First-principles data

Formula & Space group & Theory & Remark & Result \\
\hline
Ni6Mn5Fe & C2/m & BEEF-vdW & doubtful; another spin order may be lower & total spin moment 10.85 μB/formula unit \\
NaNi2BeAs & I4/mmm & r2SCAN+rVV10 & - & total spin moment per formula unit 0.00 μB \\